DFT results

Formula	Symmetry	Theory	Result	experimental value
Y3BS6	Cmc21, #36	r²SCAN	electron density-of-states effective mass 1.7 m₀; 300 K effective density of conduction-band states N_C 5.5e+19 per cm³; E_CB2 − E_CB1 0.52 eV; effective mass of a hole (m*_h) 1.7 m₀; density of states effective mass of holes 3.8 m₀; valence-band effective DOS at 300 K 1.9e+20 per cm³	-
BiCsBrF3	C2/m, #12	r²SCAN	electron density-of-states effective mass 1.3 m₀; 300 K effective density of conduction-band states N_C 3.9e+19 per cm³; E_CB2 − E_CB1 0.87 eV; effective mass of a hole (m*_h) 4.3 m₀; density of states effective mass of holes 6.7 m₀; valence-band effective DOS at 300 K 4.3e+20 per cm³	-
LaSO5H	P21/c, #14	r²SCAN	electron density-of-states effective mass 37 m₀; 300 K effective density of conduction-band states N_C 5.6e+21 per cm³; E_CB2 − E_CB1 0.00 eV; effective mass of a hole (m*_h) 2.8 m₀; density of states effective mass of holes 5.6 m₀; valence-band effective DOS at 300 K 3.3e+20 per cm³	-
TlSbO3	P-31c, #163	r²SCAN+rVV10	electron density-of-states effective mass 3.9 m₀; 300 K effective density of conduction-band states N_C 1.9e+20 per cm³; E_CB2 − E_CB1 0.05 eV; effective mass of a hole (m*_h) 0.83 m₀; density of states effective mass of holes 0.83 m₀; valence-band effective DOS at 300 K 1.9e+19 per cm³	-
orthorhombic AgSCN	-	r²SCAN	electron density-of-states effective mass 0.86 m₀; 300 K effective density of conduction-band states N_C 2e+19 per cm³; E_CB2 − E_CB1 0.36 eV; effective mass of a hole (m*_h) 1.4 m₀; density of states effective mass of holes 2.1 m₀; valence-band effective DOS at 300 K 7.8e+19 per cm³	-
C12H12CdO6	C2/c, #15	r²SCAN+rVV10	electron density-of-states effective mass 4.9 m₀; 300 K effective density of conduction-band states N_C 2.7e+20 per cm³; E_CB2 − E_CB1 0.00 eV; effective mass of a hole (m*_h) 6.2 m₀; density of states effective mass of holes 9.0 m₀; valence-band effective DOS at 300 K 6.8e+20 per cm³	-
K2BaFeO4	I-4	r²SCAN+U	electron density-of-states effective mass 6.2 m₀; 300 K effective density of conduction-band states N_C 3.9e+20 per cm³; energy distance to the next-lowest conduction band with the same spin orientation 0.59 eV; effective mass of a hole (m*_h) 22 m₀; density of states effective mass of holes 18 m₀; valence-band effective DOS at 300 K 2e+21 per cm³	-
TiCs2Br4Cl2	C2/m, #12	r²SCAN+rVV10	electron density-of-states effective mass 5.4 m₀; 300 K effective density of conduction-band states N_C 3.1e+20 per cm³; E_CB2 − E_CB1 0.03 eV; effective mass of a hole (m*_h) 2.4 m₀; density of states effective mass of holes 6.1 m₀; valence-band effective DOS at 300 K 3.8e+20 per cm³	-
C10H18N2O6	P21, #4	r²SCAN+rVV10	electron density-of-states effective mass 11 m₀; 300 K effective density of conduction-band states N_C 9.7e+20 per cm³; E_CB2 − E_CB1 0.10 eV; effective mass of a hole (m*_h) 29 m₀; density of states effective mass of holes 22 m₀; valence-band effective DOS at 300 K 2.7e+21 per cm³	-
Cr3NaO8	C2/m, #12	r²SCAN+U	electron density-of-states effective mass 7.4 m₀; 300 K effective density of conduction-band states N_C 5e+20 per cm³; energy distance to the next-lowest conduction band with the same spin orientation 0.02 eV; effective mass of a hole (m*_h) 13 m₀; density of states effective mass of holes 12 m₀; valence-band effective DOS at 300 K 1e+21 per cm³	-
C20H30N8O8	P-1, #2	r²SCAN+rVV10	electron density-of-states effective mass 13 m₀; 300 K effective density of conduction-band states N_C 1.1e+21 per cm³; E_CB2 − E_CB1 0.00 eV; effective mass of a hole (m*_h) 2.8 m₀; density of states effective mass of holes 4.2 m₀; valence-band effective DOS at 300 K 2.2e+20 per cm³	-
baddeleyite-type TiO2	-	r²SCAN	electron density-of-states effective mass 6.1 m₀; 300 K effective density of conduction-band states N_C 3.8e+20 per cm³; E_CB2 − E_CB1 0.00 eV; effective mass of a hole (m*_h) 1.6 m₀; density of states effective mass of holes 2.9 m₀; valence-band effective DOS at 300 K 1.2e+20 per cm³	TiO2 (anatase, I41/amd): hole mass = 0.8 m_e
UK2O4	I4/mmm, #139	r²SCAN	electron density-of-states effective mass 31 m₀; 300 K effective density of conduction-band states N_C 4.4e+21 per cm³; E_CB2 − E_CB1 0.11 eV; effective mass of a hole (m*_h) 5.7 m₀; density of states effective mass of holes 5.6 m₀; valence-band effective DOS at 300 K 3.3e+20 per cm³	-
Nb2Cs3AsSe11	Cc, #9	r²SCAN+rVV10	electron density-of-states effective mass 3.3 m₀; 300 K effective density of conduction-band states N_C 1.5e+20 per cm³; E_CB2 − E_CB1 0.00 eV; effective mass of a hole (m*_h) 3.5 m₀; density of states effective mass of holes 3.8 m₀; valence-band effective DOS at 300 K 1.9e+20 per cm³	-
RuNdBa2O6	Fm-3m, #225	r²SCAN	electron density-of-states effective mass 1.5 m₀; 300 K effective density of conduction-band states N_C 4.4e+19 per cm³; energy distance to the next-lowest conduction band with the same spin orientation 0.50 eV; effective mass of a hole (m*_h) 2.7 m₀; density of states effective mass of holes 3.5 m₀; valence-band effective DOS at 300 K 1.6e+20 per cm³	-
CuK2Rb3Sb2	R-3m, #166	r²SCAN+rVV10	electron density-of-states effective mass 0.22 m₀; 300 K effective density of conduction-band states N_C 2.6e+18 per cm³; E_CB2 − E_CB1 1.14 eV; effective mass of a hole (m*_h) 2.2 m₀; density of states effective mass of holes 4.4 m₀; valence-band effective DOS at 300 K 2.3e+20 per cm³	-
BiCd2O2(PO4)	Cmc21	r²SCAN	electron density-of-states effective mass 2.2 m₀; 300 K effective density of conduction-band states N_C 8.2e+19 per cm³; E_CB2 − E_CB1 0.93 eV; effective mass of a hole (m*_h) 2.2 m₀; density of states effective mass of holes 7.9 m₀; valence-band effective DOS at 300 K 5.6e+20 per cm³	-
TiTl2RbCl6	P-1, #2	r²SCAN+U+rVV10	electron density-of-states effective mass 4.8 m₀; 300 K effective density of conduction-band states N_C 2.7e+20 per cm³; energy distance to the next-lowest conduction band with the same spin orientation 0.00 eV; spin splitting between the conduction band edges 0.58 eV; effective mass of a hole (m*_h) 4.6 m₀; density of states effective mass of holes 3.5 m₀	-